La8IrGe2 in C2/m was studied in r²SCAN, where its distance to the convex hull equals 83 meV/atom, its cohesion energy equals 4.75 eV per atom, its DOS at the Fermi level equals 0.80 per eV per atom, its γ_bare equals 20.7 mJ/(mol K²), its crystal density equals 6.64 g/cc and its E_form (SOC) equals -0.537 eV per atom.
Within r²SCAN, LaScNi2 in Amm2 is found to have a distance to the convex hull of 80 meV/atom, a cohesion energy of 4.62 eV per atom, a DOS at the Fermi level of 0.68 per eV per atom, a γ_bare of 6.40 mJ/(mol K²) and a crystal density of 6.46 g/cc.
Ca3ScTe4 in Cmmm was studied in r2SCAN+rVV10, where its distance to the convex hull equals 53 meV/atom, its cohesion energy equals 4.34 eV per atom, its DOS at the Fermi level equals 0.35 per eV per atom, its γ_bare equals 6.56 mJ/(mol K²), its crystal density equals 4.70 g/cc and its E_form (SOC) equals -1.723 eV per atom.
Within r²SCAN, Sc3ZrGe2C2 in P3m1, no. 156 is found to have a distance to the convex hull of 62 meV/atom, a cohesion energy of 5.90 eV per atom, a DOS at the Fermi level of 0.21 per eV per atom, a γ_bare of 3.92 mJ/(mol K²) and a crystal density of 4.94 g/cc.